Computed values

BEEF-vdW predicts that orthorhombic Fe2Pd7 [#69] (FM) (remark: doubtful: it includes the strain energy of another functional's geometry) has a formation energy of -0.1 eV per atom. r2SCAN+U predicts that Mg2Ni2Ta2O9 [P-3c1] has a formation energy of -2.7 eV per atom. DFT (PBEsol) gives orthorhombic cesium triborate [#19] a formation energy of -2.5 eV per atom. HSE06 hybrid DFT gives trigonal BaMgO2 [#152] a formation energy of -2.6 eV per atom.